First-principles data

PET-OMAD-S (machine-learned potential) gives mercuric sulfate (HgSO4) in Pmn21 a cell volume (Z = 2) of 153.8 Å³.
PBEsol gives SrCaAl4O8 in Pm a cell volume of 150.0 Å³ and a number of formula units Z of 1.
r2SCAN gives Cr3Pb3STe5 in Cm a cell volume of 671.5 Å³ and a number of atoms in the cell of 24.
r²SCAN+rVV10 gives ZrPdAl in P63/mmc a cell volume (Z = 2) of 105.2 Å³.
PBE gives La4BiAuO4 in Cmmm a cell volume of 453.8 Å³ and a number of formula units Z of 2.
r2SCAN predicts that HgZr4N3 in P63/mmc has a cell volume (Z = 2) of 233.9 Å³ and a volume per atom of 14.62 Å³.
BEEF-vdW gives HfZrTiTeS5 in P1 a cell volume of 225.3 Å³, a number of atoms in the cell of 9 and a volume per atom of 25.04 Å³.
r2SCAN predicts that In4P2AsSb in Cm has a cell volume of 458.5 Å³, a number of formula units Z of 2 and a volume per atom of 28.66 Å³.
PBEsol predicts that MgCdSe2 in R-3m has a cell volume (hexagonal axes) of 255.6 Å³, a number of formula units Z of 3 and a volume per atom of 21.30 Å³.
MACE-MPA-0 (machine-learned potential) predicts that Ti2Co5Cu in I4/mmm has a cell volume (Z = 2) of 188.7 Å³.
CHGNet 0.3.0 (machine-learned potential) gives Ga3O4 in Fd-3m a cell volume of 634.1 Å³, a number of atoms in the cell of 56 and a volume per atom of 11.32 Å³.
PET-OMAD-S (machine-learned potential) gives In2AlGaS4 in P1 a cell volume of 185.5 Å³ and a number of formula units Z of 1.
r²SCAN+SOC gives Ti6SnSb2 in P-62m a cell volume of 171.0 Å³ and a number of formula units Z of 1.
MACE-MPA-0 (machine-learned potential) predicts that NiAuIn in P63/mmc has a cell volume (Z = 2) of 103.3 Å³ and a volume per atom of 17.21 Å³.
PET-OMat-S (machine-learned potential) predicts that PdAu2Sn2Sb2 in C2/m has a cell volume (14 atoms) of 335.8 Å³.
r²SCAN+SOC gives Ti2InN in R-3m a cell volume (hexagonal axes, 12 atoms) of 172.1 Å³.